r2SCAN+D4 run on La6GaTe5 (space group P-3m1) finished: unit cell volume (Z = 1) = 403.2 Å³
r²SCAN run on TiInO3 (space group P-31m) finished: unit cell volume = 155.8 Å³, number of atoms in the cell = 10, volume per atom = 15.58 Å³
r²SCAN run on Al5P3As2 (space group I-4m2) finished: unit-cell volume = 429.0 Å³, number of atoms in the cell = 20
GGA-PBEsol run on Al6CuRu2 (space group C2/m) finished: unit cell volume = 249.3 Å³, number of atoms in the cell = 18
r²SCAN run on Sr3Mg4Si4 (space group Immm) finished: volume of the conventional unit cell (22 atoms) = 522.7 Å³, volume per atom = 23.76 Å³
r2SCAN+rVV10 run on Ga2In2Se3Te (space group Cm) finished: cell volume = 454.4 Å³, number of formula units Z = 2, volume per atom = 28.40 Å³
GGA-PBEsol run on BiMg6SbN (space group F-43m) finished: volume of the unit cell (Z = 4) = 712.4 Å³
r²SCAN run on Ga3Zn (space group Cm) finished: unit cell volume (Z = 2) = 148.4 Å³, volume per atom = 18.55 Å³
r²SCAN run on Au2Zr (space group Cmmm) finished: unit-cell volume (Z = 2) = 111.2 Å³, volume per atom = 18.54 Å³
r²SCAN run on CuFeBa4O4F4 (space group Cmmm) finished: unit cell volume = 455.8 Å³, number of formula units Z = 2, volume per atom = 16.28 Å³
BLYP run on Bi2SrBaCs2 (space group P-4m2) finished: volume of the conventional unit cell (6 atoms) = 343.7 Å³
rigid-ion Morse (force field) run on LiNbO3-type nickel(II) titanate finished: cell volume (hexagonal axes, 30 atoms) = 304.9 Å³
PBE+D3(BJ) run on KGaSSe (space group P3m1) finished: cell volume = 229.4 Å³, number of atoms in the cell = 8
rMS-RPBEl run on ZnRu6Si (space group P4/mmm) finished: unit cell volume (Z = 1) = 106.7 Å³
GGA-PBEsol run on Cr4AlCuS8 (space group F-43m) finished: cell volume = 949.2 Å³, number of formula units Z = 4, volume per atom = 16.95 Å³
r2SCAN+U+rVV10 run on V3P4O16 (space group C2/c) finished: unit cell volume (Z = 4) = 1261 Å³
RPBE run on Al5InSb6 (space group P3m1) finished: cell volume (12 atoms) = 382.6 Å³
GGA-PBEsol run on V2Ta (space group I4/mmm) finished: conventional cell volume = 87.30 Å³, number of formula units Z = 2
GGA-PBEsol run on tungsten carbide (space group P21/m) finished: conventional cell volume (Z = 2) = 43.87 Å³
r²SCAN run on Ga2SnTe4 (space group C2/m) (remark: doubtful: this method may have relaxed the cell to another structure than the given one) finished: volume of the unit cell = 472.2 Å³, number of atoms in the cell = 14
GGA-PBEsol run on AlNaSi (space group P4/nmm) finished: volume of the unit cell (Z = 2) = 123.0 Å³, volume per atom = 20.51 Å³
PET-OMAD-S (machine-learned potential) run on Zn2Ag5Ba (space group Immm) finished: unit cell volume = 322.8 Å³, number of formula units Z = 2, volume per atom = 20.18 Å³
r²SCAN run on K6AgF12 (space group R-3) finished: unit cell volume (hexagonal axes) = 1078 Å³, number of atoms in the cell = 57, volume per atom = 18.92 Å³
r²SCAN run on LaPdSi (space group I41md) finished: volume of the conventional unit cell = 268.9 Å³, number of formula units Z = 4
r²SCAN run on CdNb2Ti2Hf2B10O2 (space group P-6m2) finished: volume of the unit cell = 198.5 Å³, number of formula units Z = 1
r2SCAN+U run on VCaBaF6 (space group P-31c) finished: cell volume V = 312.7 Å³, number of formula units Z = 2
SevenNet-l3i5 (machine-learned potential) run on TiZr2HfN4 (space group Pmmm) finished: volume of the unit cell = 92.57 Å³, number of formula units Z = 1
r²SCAN run on Zn2CuSr3 (space group Pnma) finished: unit cell volume = 739.9 Å³, number of atoms in the cell = 24, volume per atom = 30.83 Å³
AM05 run on WNbO4 (space group P-421m) finished: cell volume (Z = 2) = 138.3 Å³
r²SCAN run on gallium arsenide finished: volume of the unit cell = 182.0 Å³, number of formula units Z = 4
r²SCAN run on NbBaKO4 (space group C2/m) finished: volume of the conventional unit cell (Z = 4) = 518.6 Å³, volume per atom = 18.52 Å³
GGA-PBEsol run on NiPtSi2 (space group Pmn21) finished: unit-cell volume = 107.3 Å³, number of formula units Z = 2